Simulation summary

compound  symmetry  theory  result
LaPt₂Zn₂  I4/mmm, tetragonal  DFT-r2SCAN  plasma frequency along the a axis 5.3 eV; plasma frequency ω_p along c 5.0 eV
Ta₅Se₂  I4/mmm, tetragonal  PBEsol with spin–orbit coupling  plasma energy ħω_p 3.6 eV; rms Fermi velocity √⟨v_F²⟩ 0.39 ×10⁶ m/s; Allen–Dynes logarithmically averaged phonon energy 12 meV; ħω̄_2 15 meV; λ⟨(ħω)²⟩ 120 meV²; energy below which phonons contribute 50% of the EPC constant λ 13 meV
Y₃MgRh₃Zn₂  Amm2, orthorhombic  DFT-r2SCAN  plasma energy ħω_p 3.6 eV; rms Fermi velocity √⟨v_F²⟩ 0.47 ×10⁶ m/s; Allen–Dynes logarithmically averaged phonon energy 12 meV; ħω̄_2 14 meV; λ⟨(ħω)²⟩ 72 meV²; energy below which phonons contribute 50% of the EPC constant λ 12 meV
MnFe₅Al₆  Cmmm, orthorhombic  DFT-PBEsol  plasma frequency of the majority-spin carriers 2.4 eV; majority-spin DOS at E_F 0.25 per eV per atom; e–ph coupling parameter λ_maj of majority-spin electrons 0.39; majority-spin transport electron-phonon coupling constant 0.40; minority-spin plasma energy 2.0 eV; minority-spin electronic density of states N_↓(E_F) 0.28 per eV per atom
YPtSn  P6̄2m, hexagonal  DFT-r2SCAN  plasma energy ħω_p 2.9 eV; rms Fermi velocity √⟨v_F²⟩ 0.49 ×10⁶ m/s; sum of the spin-up and spin-down DOS at the Fermi energy 0.30 per eV per atom; dimensionless electron–phonon coupling (EPC) strength λ 0.20; λ_tr 0.23; energy below which phonons contribute 50% of the transport coupling constant λ_tr 11 meV
Ca₂Cu₂Ga  Immm, orthorhombic  DFT-r2SCAN  plasma energy ħω_p 4.5 eV; rms Fermi velocity √⟨v_F²⟩ 0.62 ×10⁶ m/s; Allen–Dynes logarithmically averaged phonon energy 13 meV; ħω̄_2 15 meV; λ⟨(ħω)²⟩ 76 meV²; energy below which phonons contribute 50% of the EPC constant λ 14 meV
CaAu₂Si₂  I4/mmm, tetragonal  DFT-r2SCAN  plasma energy ħω_p 5.7 eV; rms Fermi velocity √⟨v_F²⟩ 0.97 ×10⁶ m/s; sum of the spin-up and spin-down DOS at the Fermi energy 0.25 per eV per atom; dimensionless electron–phonon coupling (EPC) strength λ 0.38; λ_tr 0.39; energy below which phonons contribute 50% of the transport coupling constant λ_tr 8.5 meV
SmAu₂Si₂  I4/mmm, tetragonal  DFT-r2SCAN  plasma frequency along the a axis 5.1 eV; plasma frequency ω_p along c 5.2 eV
BaPtSn3  I4mm  DFT-r2SCAN  plasma frequency along the a axis 4.5 eV; plasma frequency ω_p along c 3.7 eV
Rb₂Au₃  Immm, orthorhombic  PBEsol with spin–orbit coupling  plasma frequency along the a axis 4.3 eV; plasma frequency along the b axis 4.7 eV; plasma frequency ω_p along c 2.1 eV
SrCuSn2  Cmcm  DFT-r2SCAN  plasma frequency along the a axis 5.6 eV; plasma frequency along the b axis 2.4 eV; plasma frequency ω_p along c 5.5 eV
ZrPd₂Pt₅  I4/mmm, tetragonal  PBEsol with spin–orbit coupling  plasma frequency along the a axis 3.6 eV; plasma frequency ω_p along c 1.8 eV
SrMg₂Pt  Cmcm, orthorhombic  DFT-r2SCAN  plasma frequency along the a axis 4.1 eV; plasma frequency along the b axis 3.5 eV; plasma frequency ω_p along c 5.1 eV
Ti₆Si₂B  P6̄2m, hexagonal  DFT-r2SCAN  plasma frequency along the a axis 1.9 eV; plasma frequency ω_p along c 4.5 eV
orthorhombic Y₃Ge₅  -  DFT-r2SCAN  plasma energy ħω_p 2.6 eV; rms Fermi velocity √⟨v_F²⟩ 0.38 ×10⁶ m/s; sum of the spin-up and spin-down DOS at the Fermi energy 0.40 per eV per atom; dimensionless electron–phonon coupling (EPC) strength λ 0.83; λ_tr 0.79; energy below which phonons contribute 50% of the transport coupling constant λ_tr 11 meV
Y₂Ni₂Sn  Immm, orthorhombic  PBEsol with spin–orbit coupling  plasma frequency along the a axis 3.9 eV; plasma frequency along the b axis 3.0 eV; plasma frequency ω_p along c 3.8 eV
Fe4Pt  I4/m  DFT-PBEsol  plasma frequency of the majority-spin carriers 4.7 eV; majority-spin DOS at E_F 0.18 per eV per atom; e–ph coupling parameter λ_maj of majority-spin electrons 0.09; majority-spin transport electron-phonon coupling constant 0.09; minority-spin plasma energy 2.8 eV; minority-spin electronic density of states N_↓(E_F) 0.43 per eV per atom
Zr₃Al₂  P4₂/mnm, tetragonal  DFT-r2SCAN  plasma energy ħω_p 2.7 eV; rms Fermi velocity √⟨v_F²⟩ 0.22 ×10⁶ m/s; Allen–Dynes logarithmically averaged phonon energy 12 meV; ħω̄_2 16 meV; λ⟨(ħω)²⟩ 240 meV²; energy below which phonons contribute 50% of the EPC constant λ 12 meV
Heusler Ru₂TiGa  Fm3̄m, cubic  DFT-r2SCAN  plasma energy ħω_p 4.6 eV; rms Fermi velocity √⟨v_F²⟩ 0.38 ×10⁶ m/s; Allen–Dynes logarithmically averaged phonon energy 20 meV; ħω̄_2 22 meV; λ⟨(ħω)²⟩ 250 meV²; energy below which phonons contribute 50% of the EPC constant λ 20 meV
Ti₃Ir₂Ga₃  P6̄2m, hexagonal  DFT-r2SCAN  plasma energy ħω_p 2.1 eV; rms Fermi velocity √⟨v_F²⟩ 0.33 ×10⁶ m/s; sum of the spin-up and spin-down DOS at the Fermi energy 0.24 per eV per atom; dimensionless electron–phonon coupling (EPC) strength λ 0.31; λ_tr 0.38; energy below which phonons contribute 50% of the transport coupling constant λ_tr 16 meV
CaRh₃B₂  P6/mmm, hexagonal  DFT-r2SCAN  plasma energy ħω_p 3.8 eV; rms Fermi velocity √⟨v_F²⟩ 0.65 ×10⁶ m/s; sum of the spin-up and spin-down DOS at the Fermi energy 0.17 per eV per atom; dimensionless electron–phonon coupling (EPC) strength λ 0.14; λ_tr 0.14; energy below which phonons contribute 50% of the transport coupling constant λ_tr 23 meV
Y6Mg5In  Cmmm  DFT-r2SCAN  plasma frequency along the a axis 3.4 eV; plasma frequency along the b axis 3.0 eV; plasma frequency ω_p along c 2.8 eV